[HSE06] hexagonal NdPdAs (P6₃/mmc, #194), negative charge carriers (e⁻): thermoelectric power at 300 K and a carrier density of 1e+18 cm⁻³ = -12 uV/K, thermoelectric power at 300 K and a carrier density of 1e+19 cm⁻³ = -12 uV/K, thermoelectric power at 300 K and a carrier density of 1e+20 cm⁻³ = -14 uV/K, thermoelectric power at 300 K and a carrier density of 1e+21 cm⁻³ = -24 uV/K
[r²SCAN+U+rVV10] monoclinic NH₄Co(HCO₂)Cl₂ (C2/c, #15): absolute value of eQV_zz/h at the oxygen nucleus = 7.00 MHz, highest O NQR frequency = 1.94 MHz, main component V_zz of the EFG tensor at Cl = -5.65 ×10²¹ V/m², η of the EFG at Cl = 0.13, absolute value of eQV_zz/h at the chlorine nucleus = 11.2 MHz, highest Cl NQR frequency = 5.60 MHz
[PBEsol] Pd3Ag (C2/m): volume per atom = 15.0 Å^3/atom
[HSE06] CuSbS (Pnma): calculated E_g (direct) = 0.79 eV, calculated band gap including spin-orbit coupling = 0.66 eV, density ρ = 5.26 g/cc, formation energy with respect to competing phases = 13 meV per atom
[r2SCAN] tetragonal AgAlSiS₄ (I-4, #82): refractive index n_⊥ for polarisation normal to c = 2.229, refractive index for light polarized along the c axis = 2.214
[r2SCAN] tetragonal AuZn₂ (I4/mmm, #139): average Bader volume per Au atom = 20.8 Å3, average Bader volume per Zn atom = 12.5 Å3
[r2SCAN] Pt2Cu5Ge (Pbam): main component V_zz of the EFG tensor at Ge = 7.20 ×10²¹ V/m², η of the EFG at Ge = 0.16, absolute value of eQV_zz/h at the germanium nucleus = 34.1 MHz, highest Ge NQR frequency = 5.68 MHz
[r2SCAN] monoclinic Y₂Mo₄Si₃C₃ (C2/c, #15): N(E_F) = 0.37 per eV per atom
[HSE06] monoclinic SrYBO₄ (P2₁/m, #11): calculated E_g (direct) = 6.24 eV, calculated band gap including spin-orbit coupling = 6.13 eV
[r²SCAN+rVV10] orthorhombic Sc₂VO₅ (Cmc2₁, #36): calculated band gap = 0.66 eV
[r2SCAN] ScMg2Au4Zn (R-3m): reflectivity at 450 nm = 64 %, reflectivity at 550 nm = 65 %, reflectivity at 633 nm = 69 %, reflectivity at 650 nm = 70 %
[PBEsol] tetragonal Ag₂CuSiS₄ (I-4, #82), point defect Co_Cu, substitution level 1/4: N(E) within ~0.4 eV of E_F = 0.495 states/eV per atom, spin polarization ratio near the Fermi energy = 6.32 %, total magnetic moment per cell = 2.649 Bohr magnetons, highest spin moment of any atom = 1.938 Bohr magnetons
[r²SCAN+U] monoclinic SrNi₂O₄ (P2₁/m, #11): elastic stiffness constant C46 = -0.1 GPa
[r2SCAN] CoIr6Zn (C2/m): G = 159 GPa, Young's modulus = 408 GPa, Poisson coefficient = 0.28, density ρ = 19.3 g/cc, bulk modulus under hydrostatic loading = 311 GPa, elastic anisotropy index Aᵁ = 0.30
[r2SCAN] AgZrNS (Pmmn), (001) surface: surface ionisation energy = 4.47 eV
[HSE06 with spin–orbit coupling] cubic NaIn (Fd-3m, #227), p-type transport: largest ratio of power factor to scattering time at 300 K = 0.50 ×10¹⁰ W/(m K² s), largest ratio of power factor to scattering time at 600 K = 1.3 ×10¹⁰ W/(m K² s), largest ratio of power factor to scattering time at 900 K = 1.5 ×10¹⁰ W/(m K² s)
[r2SCAN] cubic CoPd₇ (Fm-3m, #225): Co-3d N(E_F) per eV per Co atom = 0.25, Pd-4d N(E_F) per eV per Pd atom = 0.96
[HSE06+D3] tetragonal ZnAl₂GeSb₄ (I-42m, #121): calculated E_g (direct) = 1.23 eV, calculated band gap including spin-orbit coupling = 0.68 eV, density ρ = 5.08 g/cc, formation energy with respect to competing phases = 26 meV per atom
[MACE-MPA-0 (machine-learned potential)] Fe5Co2Pt (I-4m2): bulk modulus B = 198 GPa
[r²SCAN+rVV10] monolayer Mo₀.₇₅W₀.₂₅Te₂ stacked on monolayer WS₂: interlayer binding energy = 17.5 meV Å⁻², vdW gap width = 3.67 angstrom, interlayer dipole step = -0.0305 eV
[r²SCAN with spin–orbit coupling] triclinic PdSBrCl (P-1, #2): r2SCAN band gap with spin-orbit coupling = 1.41 eV
[r²SCAN+rVV10] film of Fd-3m HfMo₂(111) on P4₂/mnm GeO₂(101): shortest interatomic distance across the interface = 1.98 angstrom
[r2SCAN] tetragonal ThPt₂B₂C (I4/mmm, #139): absolute value of eQV_zz/h at the boron nucleus = 1.69 MHz, highest B NQR frequency = 0.847 MHz, η of the EFG at C = 0.00
[r2SCAN] tetragonal LaGaO₃ (I4/mcm, #140): energy above the convex hull = 6 meV per atom, energy of cohesion = 6.02 eV/atom, density ρ = 7.26 g/cc [experiment: LaGaO3 (perovskite, Pnma): density = 7.208 g/cm³ (from unit-cell volume)]
[r2SCAN] hexagonal WCo₅ (P6₃/mmc, #194): magnetic moment = 0.87 μ_B/atom
[r²SCAN+rVV10] Tl3Tm2BiSe6 (C2/m): electron effective mass along [10−1] = 0.19 m₀, effective mass of electrons in the plane perpendicular to that direction = 0.35 m₀
[r2SCAN] tetragonal Ni₅CuAl₄ (P4/mmm, #123): formation energy from the elements = -0.54 eV/atom
[r2SCAN] CaAu2Ga3 (C2/m): n(Au 5d) per atom summed over filled states = 9.6, E_F-referenced center of mass of the occupied Au 5d partial DOS = -5.21 eV, n(Ga 4s) per atom summed over filled states = 1.3, E_F-referenced center of mass of the occupied Ga 4s partial DOS = -6.24 eV, n(Ga 4p) per atom summed over filled states = 2.3, E_F-referenced center of mass of the occupied Ga 4p partial DOS = -3.42 eV
[PBEsol+DMFT at 600 K] MgMnN2 (R-3m): magnetic-ion share of the DMFT DOS at the gap edge where that share is smaller (0 if gapless or if a wide band sets the gap) = 46 %, DMFT average long-lived local moment per Mn atom = 2.94 Bohr magnetons
[r²SCAN+rVV10] monolayer MoTe₂ stacked on monolayer ZrS₂ (remark: unreliable, as it has next to no gap): interlayer binding energy = 15.8 meV Å⁻², vdW gap width = 3.57 angstrom, interlayer dipole step = -0.243 eV
[r2SCAN] orthorhombic NiPtZn₆ (Fmmm, #69): absorption cross section per particle volume (C_abs/V) for a small sphere immersed in water, 400 to 700 nm = 16 μm²/μm³, absorption cross section per particle volume (C_abs/V) for a small sphere immersed in water, 700 to 1350 nm = 3.2 μm²/μm³
[r²SCAN+rVV10] C2/m NbSb2(001) on Cmc21 SrBi2Ta2O9(100): shortest interatomic distance across the interface = 1.80 angstrom, dipole potential step across the interface = -1.63 eV